Compound	Symmetry	Method	Volume of the conventional unit cell (10 atoms) [Å³]
K2PdO2	Immm, orthorhombic	GGA-PBEsol	159.3